First-principles data

Rh5Cu intermetallic [P4/mmm]; r²SCAN; ρλ along the c-axis: 6.052 10⁻¹⁶ Ω m²
SrAg2P [I-4m2]; GGA-PBEsol; ρλ along the c-axis: 15.46 10⁻¹⁶ Ω m²
CaZr2Pd2 [I4/mmm]; r²SCAN; ρλ along the c-axis: 22.47 10⁻¹⁶ Ω m²
strontium silver zinc silicide (SrAgZnSi2) [I-4m2]; r²SCAN; ρλ along the c-axis: 20.50 10⁻¹⁶ Ω m²